Computed values

monoclinic gallium sesquioxide, O_i defect
functional: HSE06
remark: further charges may be stable
charge-state transition level (0/2-) referenced to the VBM: 3.38 eV
charge-state transition level (0/2-) under the CBM: 0.83 eV

Mg2CdZnS4 (P-42m)
functional: PBEsol
static dielectric constant ε0: 7.9

monoclinic copper monoxide
functional: r2SCAN+U
mass per unit volume: 6.22 g/cm^3
formation energy with respect to competing phases: 9 meV per atom
experiment: density = 6.4 g/cm³ (tenorite)

LaBi2O4Se (P4/mmm)
functional: HSE06
theoretical Eg (one spin channel): 2.04 eV

TlNp2Cl7 (C2/m), Np-237 Moessbauer spectrometry
functional: r2SCAN
neptunium isomer shift referenced to NpAl2: 32 mm/s

Rb2VSe5 (C2)
functional: r2SCAN+rVV10
theoretical Eg^dir: 0.89 eV

In7Se10 (R32)
functional: r2SCAN+rVV10
minimum In–Se interatomic distance: 2.53 Å

K2IrOs3O12 (C2)
functional: HSE06
theoretical band gap: 0.07 eV

LaYNi2P2 (P-3m1), (10-10) face, outermost layer Ni (out of NiP), subsurface P (out of NiP) and LaY
functional: r2SCAN
work function φ: 3.55 eV

Ba4In2Te2S5 (P4/mbm)
functional: r2SCAN+rVV10
S11 + S12 at 0 K: 13.5 1/TPa
elastic compliance S13 at 0 K: -3.90 1/TPa
elastic compliance S33 at 0 K: 14.9 1/TPa

rock-salt scandium(III) nitride (Fm-3m), valence-band holes
functional: r2SCAN with spin–orbit coupling
remark: The undoped crystal's own electrons and holes change the coefficient by 10 μV/K or more up to 10¹⁹ per cm³ at 600 K and up to 10²⁰ at 900 K, and the second set's often at heavier doping and lower temperature too. Those values, of which some even have their sign reversed, hang on the gap, and on giving electrons and holes the same relaxation time. r2SCAN usually makes a gap too narrow. HSE06 gives these bands a gap of 0.91 eV
maximum PF/τ at 300 K: 9.5 ×10¹⁰ W/(m K² s)
maximum PF/τ at 600 K: 27 ×10¹⁰ W/(m K² s)
maximum PF/τ at 900 K: 49 ×10¹⁰ W/(m K² s)

Zr2Pt2SnGe (Pm)
functional: r2SCAN
hydrostatic pressure coefficient of the energy gap: 10.7 meV/GPa
theoretical ∂Eg/∂(ln V): -1.62 eV
theoretical derivative of the smallest direct gap with respect to ln V: -1.62 eV
bulk modulus B: 151 GPa

CsUBS4 (P21/m)
functional: r2SCAN
average atomic basin volume of cesium from Bader analysis: 37.7 Å3
average atomic basin volume of uranium from Bader analysis: 19.3 Å3
average atomic basin volume of boron from Bader analysis: 3.8 Å3
average atomic basin volume of sulfur from Bader analysis: 27.9 Å3

Au2CuSi (P4/mmm)
functional: PBEsol
wavenumber of the lowest-lying optical phonon at the Brillouin zone centre (negative if imaginary): 48.48 cm⁻¹

MoCrRh6 (P4/mmm)
functional: r2SCAN
molybdenum 4d occupation number per atom: 5.0
centre of gravity of the occupied Mo 4d states with respect to the Fermi energy: -3.29 eV
chromium 3d occupation number per atom: 4.9
centre of gravity of the occupied Cr 3d states with respect to the Fermi energy: -2.15 eV
rhodium 4d occupation number per atom: 8.2
centre of gravity of the occupied Rh 4d states with respect to the Fermi energy: -3.13 eV

RbZnScBr6 (P312)
functional: r2SCAN+rVV10
volume per atom: 33.4 Å³/atom